| compound | symmetry | theory | r2SCAN band gap without spin-orbit coupling [eV] | expt. |
|---|---|---|---|---|
| Zn2Rb3CsH8 | P-3m1, No. 164 | r²SCAN | 3.35 | - |
| SrI2-type CaCl2 | - | r²SCAN | 6.14 | CaCl2 (Pnnm): band gap 10.5 eV (single crystal, XPS and quantum yield) |
| LaAsOSe2 | P4/nmm | r²SCAN | 0.34 | - |
| ScKGeSe3 | P2_1/m, No. 11 | r²SCAN | 1.24 | - |
| LaSiBO5 | P3_121, No. 152 | r²SCAN | 5.02 | - |
| C5H4O2N2 | P21/m | r²SCAN | 3.10 | - |
| Sn2Sb2Se5 | P-3m1, No. 164 | r²SCAN | 0.27 | - |
| C40H16Br2N8O2 | C2, No. 5 | r²SCAN | 0.98 | - |
| Ag2HfP2O8 | P-3, No. 147 | r²SCAN | 3.39 | - |
| ordered BaTe0.75S0.25 | Pmmm, No. 47 | r²SCAN | 1.90 | - |
| half-Heusler SnCoTa | F-43m, No. 216 | r²SCAN | 1.21 | - |
| C10H8O2 | P-1 | r²SCAN | 2.96 | - |
| C6H9ClN2O6S | P2_1, No. 4 | r²SCAN | 4.32 | - |
| TlCaVO4 | P21/m | r²SCAN | 3.83 | - |
| TlSbBr4 | C2/c, No. 15 | r²SCAN | 2.49 | - |
| C2H3AgN6O2 | P2_1/c, No. 14 | r²SCAN | 2.54 | - |